Simulation summary

With GGA-PBEsol, we obtain for Hg3STe3Zn [R3m] a unit cell volume (hexagonal axes) of 726.4 Å³, a number of formula units Z of 3 and a volume per atom of 30.27 Å³. With PET-OMat-S (machine-learned potential), we obtain for Mg5S2Se2Te [R3m] a conventional cell volume (hexagonal axes) of 801.1 Å³ and a number of formula units Z of 3. Calculations on CuPPtTe2 [Cmc21] with MACE-MPA-0 (machine-learned potential) yield a volume of the unit cell of 439.5 Å³ and a number of formula units Z of 4. With HSE, we obtain for BrCl2Cs [P63/mmc] a volume of the conventional unit cell (Z = 2) of 416.1 Å³. Calculations on HfNZr2 [Cmc21] with r²SCAN yield a conventional cell volume (16 atoms) of 286.1 Å³. Calculations on Pb4S2SeTe [P4mm] with r²SCAN yield a volume of the unit cell of 239.4 Å³, a number of formula units Z of 1 and a volume per atom of 29.93 Å³. With DFT-LDA, we obtain for Hf2O [P-3m1] a conventional cell volume of 43.90 Å³ and a number of atoms in the cell of 3. With r²SCAN, we obtain for CsO6TaW [Ima2] a unit-cell volume of 563.8 Å³ and a number of atoms in the cell of 36. Calculations on Hf2O8SiSn [Pmmm] with GGA-PBEsol yield a unit-cell volume of 135.3 Å³ and a number of formula units Z of 1. With r²SCAN, we obtain for AuCuGe [I-4m2] a volume of the conventional unit cell (Z = 50) of 2602 Å³. Calculations on Pt4TeSSe6 [Pm] with DFT-LDA yield a volume of the conventional unit cell of 242.1 Å³, a number of atoms in the cell of 12 and a volume per atom of 20.17 Å³. With r²SCAN, we obtain for alpha-NbPt3 a volume of the conventional unit cell (8 atoms) of 125.3 Å³. With GGA-PBEsol, we obtain for Mg3S4Zn [I-42m] a volume of the conventional unit cell of 347.2 Å³ and a number of formula units Z of 2. Calculations on Mg2Fe3Al [R-3m] with r²SCAN (remark: doubtful) yield a unit cell volume (hexagonal axes, 18 atoms) of 271.3 Å³ and a volume per atom of 15.07 Å³. Calculations on Mo3TaW2 [Pm] with PET-MAD-S 1.6 (machine-learned potential) yield a unit cell volume (Z = 1) of 96.94 Å³. With r²SCAN, we obtain for In2Na2S6Si [Cc] a cell volume of 1114 Å³ and a number of formula units Z of 4. With r2SCAN+D3(BJ)-ATM, we obtain for AgCu4 [C2/m] a unit cell volume of 125.2 Å³ and a number of formula units Z of 2. With PET-MAD-S 1.6 (machine-learned potential), we obtain for Cu2Sc2Sn [P4/mbm] a volume of the unit cell of 179.2 Å³ and a number of atoms in the cell of 10. Calculations on Co2Fe [I4/mmm] with r²SCAN yield a unit cell volume (6 atoms) of 67.50 Å³ and a volume per atom of 11.25 Å³. With PET-OMat-S (machine-learned potential), we obtain for BeAgVO4 [I-4] a volume of the unit cell of 189.3 Å³ and a number of atoms in the cell of 14. Calculations on A15 SnV3 with r²SCAN yield a volume of the unit cell of 120.2 Å³, a number of formula units Z of 2 and a volume per atom of 15.02 Å³. Calculations on MnSe [Fm-3m] with MACE-MPA-0 (machine-learned potential) (remark: not the ground state) yield a cell volume (8 atoms) of 160.7 Å³. Calculations on CoGeW [P-62m] with r²SCAN yield a volume of the unit cell (9 atoms) of 120.1 Å³. With MACE-MPA-0 (machine-learned potential), we obtain for In2O3 [P63/mmc] a unit cell volume (10 atoms) of 139.8 Å³ and a volume per atom of 13.98 Å³.